Calculated properties

orthorhombic uranium iron boride (UFeB4) in Pbam, No. 55 by r2SCAN meta-GGA -> unit cell volume (Z = 4) 229.7 Å³
InGa3AsPSb2 in Cm by MACE-MPA-0 (machine-learned potential) -> unit cell volume 436.7 Å³, number of formula units Z 2